According to r²SCAN, AgRb2Cs3P2 (space group #194) has a net moment per formula unit of 0.00 μB.